{"compound": "Mg₂NiPdGa₄", "space_group": "Amm2, No. 38", "method": "r2SCAN", "remark": "metallic, and in good metals electrons carry most of the heat", "bulk over shear modulus": 2.61, "longitudinal sound speed [km/s]": 4.73, "transverse sound speed [km/s]": 2.38, "mean sound speed [km/s]": 2.67, "Debye temperature [K]": 315, "minimum lattice thermal conductivity [W/(m K)]": 0.83}
{"compound": "Ag₇Zn₂Ga₂", "space_group": "Imm2, No. 44", "method": "r2SCAN", "plasma frequency [eV]": 6.51, "rms Fermi velocity [×10⁵ m/s]": 10.2, "resistivity times mean free path [×10⁻¹⁶ Ω m²]": 12.5, "lowest plasma frequency [eV]": 5.98, "highest plasma frequency [eV]": 7.39, "resistivity times mean free path along best axis [×10⁻¹⁶ Ω m²]": 10.2}
{"compound": "amorphous La50Ti50 oxide", "method": "r2SCAN+rVV10", "remark": "a learned potential made the glass; this method failed its lab check; its conductivities tend to be low", "Allen-Feldman thermal conductivity at 300 K [W/(m K)]": 0.797, "thermal diffusivity at 300 K [mm²/s]": 0.347}
{"compound": "Sc8GaAl2", "space_group": "Immm", "method": "r2SCAN", "field gradient Vzz (Ga) [×10²¹ V/m²]": 1.56, "field gradient's asymmetry (Ga)": 0.91, "quadrupole coupling size (Ga) [MHz]": 6.46, "highest NQR line (Ga) [MHz]": 3.65, "field gradient Vzz (Al) [×10²¹ V/m²]": 1.65, "field gradient's asymmetry (Al)": 0.71}
{"compound": "Ca₃EuV₄O₁₂", "space_group": "Pm, No. 6", "method": "HSE06", "calculated band gap [eV]": 0.00}
{"compound": "SiH", "space_group": "P-3m1", "method": "r2SCAN+rVV10 shifted to the HSE06 gap", "refractive index at long wavelengths": 2.39, "electronic permittivity": 5.73, "refractive index at 589 nm": 2.60, "birefringence at long wavelengths": 0.606, "birefringence at 589 nm": 0.810, "Abbe number": 8.4}
{"compound": "diplatinum silicide (112)/lithium phosphide (0001) stack", "method": "r2SCAN+rVV10", "remark": "this method failed a lab check: work of separation", "work of separation [J/m²]": 1.46}
{"compound": "2H-tungsten(IV) telluride", "system": "conduction-band electrons", "method": "HSE06 + SOC", "Seebeck coefficient at 900 K (doping 1e+18 per cm³) [μV/K]": -562, "Seebeck coefficient at 900 K (doping 1e+19 per cm³) [μV/K]": -521, "Seebeck coefficient at 900 K (doping 1e+20 per cm³) [μV/K]": -327, "Seebeck coefficient at 900 K (doping 1e+21 per cm³) [μV/K]": -140}
{"compound": "Sc2Al", "space_group": "P63/mmc", "method": "rVV10", "volume [Å³ per atom]": 21.1}
{"compound": "C16H12Cl2O4", "space_group": "P-1", "method": "r2SCAN+rVV10", "electron density of states mass [m_e]": 7.9, "effective density of conduction states at 300 K [per cm³]": 5.5e+20, "distance to the next conduction band [eV]": 0.01, "hole mass [m_e]": 13, "hole density of states mass [m_e]": 7.4, "effective density of valence states at 300 K [per cm³]": 5e+20}
{"compound": "Ga2TaTe5", "space_group": "P-1", "method": "r2SCAN+rVV10", "remark": "the magnetic order is undecided", "magnetic moment [μB per atom]": 0.03}
{"compound": "Ba₂SiN₂", "space_group": "Cmce, No. 64", "system": "T = 300 K", "method": "r2SCAN", "median free path (heat carriers) [nm]": 15, "median speed (heat carriers) [km/s]": 2.0, "median lifetime (heat carriers) [ps]": 6.7}
{"compound": "Al₂CS", "space_group": "P4̄m2, No. 115", "method": "LDA", "calculated smallest direct gap [eV]": 1.349}
{"compound": "La₄PNTe₂", "space_group": "P2/m, No. 10", "method": "r2SCAN+rVV10", "shear modulus [GPa]": 40.3, "Young's modulus [GPa]": 103, "Poisson ratio": 0.27, "density [g/cm³]": 6.38, "hydrostatic bulk modulus [GPa]": 75.3, "universal anisotropy index": 0.91}
{"compound": "terbium arsenide (100)/Nb₂AlC(0001) stack", "method": "r2SCAN+rVV10", "work of separation [J/m²]": 2.70, "shortest distance across [Å]": 2.66, "contact potential [eV]": -0.86}
{"compound": "RaSrBr₄", "space_group": "R3̄m, No. 166", "method": "r2SCAN", "volume [Å³ per atom]": 37.5}